First-principles data

BeGeAsP (011) in I212121, orthorhombic, a half-occupied layer of As termination above Ge | r2SCAN meta-GGA | empty surface states below conduction bottom 0.38 eV | tensile surface stress averaged over directions 2.0 N/m
BaNd2CoO5 in Immm, (100) surface, ending in BaNd2CoO5 over BaNd2CoO5 | r2SCAN+U (remark: 4f levels left out) | empty surface states below conduction bottom 0.18 eV | tensile surface stress averaged over directions 0.8 N/m
ZnScInS4 in Imma, (011) surface, ending in half a plane of In over Zn | r2SCAN meta-GGA | empty surface states below conduction bottom 1.42 eV | tensile surface stress averaged over directions -0.7 N/m
Th3N4 in R-3m, (01-15) surface, ending in N over ThN | r2SCAN meta-GGA | empty surface states below conduction bottom 0.15 eV | tensile surface stress averaged over directions 1.6 N/m
Na4MoO2N2 in P-1, (011) surface, ending in Na over Na and N | r2SCAN meta-GGA | empty surface states below conduction bottom 0.20 eV | tensile surface stress averaged over directions 0.3 N/m